| Compound | Space group | Method | Result |
|---|---|---|---|
| rock-salt AlAs | Fm-3m, #225 | PBE+D3(BJ) | volume of the conventional unit cell (Z = 4) 143.3 Å³ |
| N4TiZr3 | Pmm2, #25 | SevenNet-0 (machine-learned potential) | conventional cell volume 93.38 Å³; number of formula units Z 1 |
| Pt | Im-3m | PBEsol | unit cell volume 30.35 Å³; number of atoms in the cell 2 |
| MoN2Zr | Pmma, #51 | SevenNet-l3i5 (machine-learned potential) | volume of the conventional unit cell 89.96 Å³; number of atoms in the cell 8 |
| O5VW | I4mm, #107 | r2SCAN | volume of the conventional unit cell (Z = 2) 230.0 Å³; volume per atom 16.43 Å³ |
| BiSbSeTe2 | P2/m, #10 | SCAN+rVV10 | volume of the unit cell 317.8 Å³; number of atoms in the cell 10 |
| TaTi2MoP4 | Pmm2 | PBEsol | unit-cell volume 119.1 Å³; number of atoms in the cell 8 |
| GeSc2SeTe3 | Imm2 | SevenNet-l3i5 (machine-learned potential) | unit cell volume (14 atoms) 391.2 Å³; volume per atom 27.94 Å³ |
| FeIn2La | Cmcm, #63 | r2SCAN | volume of the conventional unit cell (16 atoms) 384.3 Å³ |
| As2Cd4CsI3 | P42/mmc, #131 | r²SCAN+rVV10 | cell volume 711.2 Å³; number of formula units Z 2 |
| Au5Cu2In | I4/mmm, #139 | r2SCAN | cell volume V (Z = 2) 265.1 Å³ |
| CsCl-type CuZr | - | PBE | unit-cell volume 34.98 Å³; number of atoms in the cell 2 |